First-principles data

* CrB-type CaSi: r²SCAN density 2.39 g/cm³, energy above competing phases -62 meV/atom, cohesive energy 3.98 eV/atom, states at Fermi level 0.37 per eV per atom [measured: density 2.39 g/cm³ (orthorhombic, 298 K)]
* tetragonal C6 Mo1 Ti3 Zr2 (P4/mmm, #123): HSE06 formation energy -0.75 eV per atom
* orthorhombic Cd1 Li2 S4 Si1 (Pmn2_1, #31), silver on the cadmium site, in the growth regime where the defect forms most readily: r²SCAN with HSE06 band edges (remark: further charges may be stable) formation energy with Fermi level at valence band top (charge +1) 0.75 eV, formation energy with Fermi level at valence band top (charge 0) 0.51 eV, formation energy with Fermi level at valence band top (charge -1) 1.83 eV
* monoclinic Bi3 Pt1 Sn1 (C2/m, #12): r²SCAN+rVV10 colour CIELAB (L*) 85, colour CIELAB (a*) 0.00, colour CIELAB (b*) 1, colour CIELAB (C*) 1
* Y5ZrP6 (C2/m): r²SCAN elastic constant (C46) 20.9 GPa
* cubic K2 O6 Pu1 Tl1 (Fm-3m, #225): r²SCAN volume 15.2 Å³ per atom
* monoclinic Mg1 Te4 Y2 (C2/m, #12): r²SCAN+rVV10 gap slope with pressure -95.0 meV/GPa, theoretical gap slope with log volume 3.76 eV, theoretical least direct gap slope with log volume 3.56 eV, hydrostatic bulk modulus 39.5 GPa
* BaThN2 (P63/mmc), (0001) surface: r²SCAN (remark: perhaps lowered by a distortion) surface energy 0.76 J/m²
* tetragonal La1 Pd1 Sr2 (P4/nmm, #129): r²SCAN electrons per atom (filled shells, La 5d) 2.1, band centre from the Fermi level (filled shells, La 5d) -2.07 eV, electrons per atom (filled shells, La 4f) 0.2, band centre from the Fermi level (filled shells, La 4f) -2.34 eV, electrons per atom (filled shells, Pd 4d) 9.3, band centre from the Fermi level (filled shells, Pd 4d) -3.63 eV
* LaY0.75Pd0.25O3 (Pnma, #62), randomly mixed alloy: r²SCAN volume 14.7 Å³ per atom
* triclinic Ga1 P1 S2 Se1 Te1 (P1, #1): SCAN theoretical smallest direct gap 1.978 eV
* film of crystalline Nb3Zr on a-ZrO2, interfacial oxygen 2 nm⁻²: r²SCAN with HSE06 band edges (remark: a learned potential made the glass; doubtful) hole barrier 4.233 eV
* amorphous Ge34As21Se45 (at.%): r²SCAN+rVV10 (remark: a learned potential made the glass; this method failed its lab check; its conductivities tend to be low) Allen-Feldman thermal conductivity at 300 K 0.169 W/(m K), thermal diffusivity at 300 K 0.120 mm²/s
* monoclinic Be2 Mg4 S3 Se2 Te1 (Cm, #8): r²SCAN hole mass (harmonic mean over directions) 0.545 m_e, energy of mixing from BeMg2Te2Se and BeMg2SeS2 in the Cm structure 58.37 meV/atom
* hexagonal N4 Sr1 Zr3 (P6_3/mmc, #194): r²SCAN wavelength (dip in reflectance) 430 nm, reflectance (dip in reflectance) 12 %
* MgCdPd4Ga2 (P4/mmm): HSE03 density of states within about 0.2 eV of the Fermi level 0.362 states/eV per atom
* tetragonal As1 Sr2 (I4/mmm, #139), neutral strontium vacancy (8-fold site), 30-atom host supercell: PBEsol (remark: doubtful) net spin moment of the cell 0.177 μB, largest spin moment on one atom 0.007 μB
* trigonal Bi2 Br3 Cl6 Rb3 (P321, #150): r²SCAN+rVV10 nearest neighbours (Bi–Cl) 2.58 Å, nearest neighbours (Bi–Br) 2.95 Å, nearest neighbours (Rb–Br) 3.41 Å, nearest neighbours (Rb–Cl) 3.59 Å
* trigonal Al1 P1 Si1 (P3m1, #156), 600 K: r²SCAN frequency below which heat is carried in 100 nm grains (50%) 147 cm-1, frequency below which heat is carried in 100 nm grains (90%) 265 cm-1
* monoclinic Au1 Sb1 Se1 (C2/m, #12), in the AuSbTe lattice: HSE06 theoretical band gap 0.00 eV
* tetragonal K1 O6 Ta1 Te1 (P4_1, #76): HSE06 theoretical least direct gap 3.96 eV, density 5.46 g/cm³, energy above competing phases -76 meV/atom
* Pm-3m SrTl(100) on R3c BaB2O4(11-20): r²SCAN+rVV10 shortest distance across 2.28 Å, interface dipole 1.55 eV
* rhombohedral Ga3 In1 Sb5 Ti1 (R3m, #160), in the InGa3AlSb5 lattice: PBEsol density of states within about 0.2 eV of the Fermi level 0.417 states/eV per atom, spin polarisation near the Fermi level 85.09 %, largest spin moment on one atom 0.791 μB
* tetragonal Au2 Mn1 Pd1 (P4/mmm, #123): r²SCAN colour CIELAB (L*) 81, colour CIELAB (a*) 4, colour CIELAB (b*) 0.00, colour CIELAB (C*) 4